monoclinic Ba₄Re₂O₁₂B in Cm was studied in r2SCAN, where its distance between the nearest boron and oxygen atoms equals 1.38 Å, its distance between the nearest rhenium and oxygen atoms equals 1.76 Å and its distance between the nearest barium and oxygen atoms equals 2.66 Å.
Hf2PdZn3 in P6/mmm was studied in r2SCAN, where its first-neighbor distance r(Zn–Zn) equals 2.46 Å, its distance between the nearest palladium and zinc atoms equals 2.54 Å, its distance between the nearest hafnium and zinc atoms equals 2.90 Å and its distance between the nearest hafnium and palladium atoms equals 2.93 Å.
Within r2SCAN+U, trigonal NiMgBaF₆ in P-31c is found to have a distance between the nearest magnesium and fluorine atoms of 1.99 Å, a distance between the nearest nickel and fluorine atoms of 2.01 Å and a distance between the nearest barium and fluorine atoms of 2.61 Å.
HgPdCl6 in P-31c was studied in r2SCAN+rVV10, where its distance between the nearest palladium and chlorine atoms equals 2.33 Å and its distance between the nearest mercury and chlorine atoms equals 2.67 Å.
Within r2SCAN+rVV10, TlTmS2 in R-3m is found to have a distance between the nearest thulium and sulfur atoms of 2.70 Å and a distance between the nearest thallium and sulfur atoms of 3.20 Å.
tetragonal Rh₉Mo₂V in P4/mmm was studied in r2SCAN, where its first-neighbor distance r(Rh–Rh) equals 2.68 Å, its distance between the nearest vanadium and rhodium atoms equals 2.68 Å and its distance between the nearest molybdenum and rhodium atoms equals 2.69 Å.
Within r2SCAN, orthorhombic LaCaON in Pmma is found to have a distance between the nearest lanthanum and nitrogen atoms of 2.35 Å, a distance between the nearest calcium and nitrogen atoms of 2.37 Å and a distance between the nearest calcium and oxygen atoms of 2.44 Å.
Within r2SCAN, orthorhombic Sn₆Ag₆Ba in Immm is found to have a first-neighbor distance r(Sn–Sn) of 2.91 Å, a distance between the nearest silver and tin atoms of 2.94 Å, a first-neighbor distance r(Ag–Ag) of 2.97 Å and a distance between the nearest barium and tin atoms of 3.40 Å.
Within r2SCAN+rVV10, monoclinic CaGe₅Br₁₂ in C2/m is found to have a distance between the nearest germanium and bromine atoms of 2.81 Å and a distance between the nearest calcium and bromine atoms of 2.87 Å.
Within r2SCAN+rVV10, K2CeS3 in C2/m is found to have a distance between the nearest cerium and sulfur atoms of 2.75 Å and a distance between the nearest potassium and sulfur atoms of 3.03 Å.
Within r2SCAN+rVV10, AlAsS4 in I-4 is found to have a distance between the nearest arsenic and sulfur atoms of 2.18 Å and a distance between the nearest aluminum and sulfur atoms of 2.26 Å.
cubic Zn₄TaTi in F-43m was studied in r2SCAN, where its first-neighbor distance r(Zn–Zn) equals 2.49 Å, its distance between the nearest tantalum and zinc atoms equals 2.92 Å and its distance between the nearest titanium and zinc atoms equals 2.92 Å.
Cs2LaGaCl6 in Fm-3m was studied in r2SCAN+rVV10, where its distance between the nearest lanthanum and chlorine atoms equals 2.76 Å, its distance between the nearest gallium and chlorine atoms equals 2.85 Å and its distance between the nearest cesium and chlorine atoms equals 3.96 Å.
Within r2SCAN+U, trigonal VNpSrO₆ in P312 is found to have a distance between the nearest vanadium and oxygen atoms of 1.94 Å, a distance between the nearest neptunium and oxygen atoms of 2.06 Å and a distance between the nearest strontium and oxygen atoms of 2.54 Å.
monoclinic Hg₂Rb₄O in C2/m was studied in r2SCAN, where its distance between the nearest rubidium and oxygen atoms equals 2.70 Å and its first-neighbor distance r(Hg–Hg) equals 2.95 Å.
cubic NpSrCs₂O₆ in Fm-3m was studied in r2SCAN, where its distance between the nearest neptunium and oxygen atoms equals 1.99 Å, its distance between the nearest strontium and oxygen atoms equals 2.53 Å and its distance between the nearest cesium and oxygen atoms equals 3.21 Å.
monoclinic CuFeP₆ in C2/m was studied in r2SCAN, where its distance between the nearest iron and phosphorus atoms equals 2.20 Å, its first-neighbor distance r(P–P) equals 2.20 Å and its distance between the nearest copper and phosphorus atoms equals 2.31 Å.
Within r2SCAN, NiSbP in P213 is found to have a distance between the nearest nickel and phosphorus atoms of 2.32 Å and a distance between the nearest antimony and phosphorus atoms of 2.53 Å.
orthorhombic Zr₂Se₂BrCl in Pmm2 was studied in r2SCAN+rVV10, where its distance between the nearest zirconium and chlorine atoms equals 2.59 Å, its distance between the nearest zirconium and selenium atoms equals 2.66 Å and its distance between the nearest zirconium and bromine atoms equals 2.73 Å.
V2Rh5Ga in Pbam was studied in r2SCAN, where its distance between the nearest rhodium and gallium atoms equals 2.53 Å and its distance between the nearest vanadium and rhodium atoms equals 2.58 Å.
Within r2SCAN, monoclinic Fe₂Th₂Si₂C in C2/m is found to have a distance between the nearest iron and carbon atoms of 1.83 Å, a distance between the nearest iron and silicon atoms of 2.35 Å and a distance between the nearest thorium and carbon atoms of 2.68 Å.
orthorhombic NiV₃P₂ in Pmc2₁ was studied in r2SCAN, where its distance between the nearest nickel and phosphorus atoms equals 2.19 Å and its distance between the nearest vanadium and phosphorus atoms equals 2.31 Å.
tetragonal Ga₄AgSc₅ in P4/mmm was studied in r2SCAN, where its distance between the nearest scandium and gallium atoms equals 2.88 Å and its distance between the nearest scandium and silver atoms equals 2.95 Å.
Within r2SCAN+rVV10, C7H10CuN2O6 in P-1 is found to have a distance between the nearest hydrogen and oxygen atoms of 0.99 Å, a distance between the nearest nitrogen and hydrogen atoms of 1.02 Å, a distance between the nearest hydrogen and carbon atoms of 1.09 Å, a distance between the nearest carbon and oxygen atoms of 1.23 Å and a distance between the nearest nitrogen and copper atoms of 1.99 Å.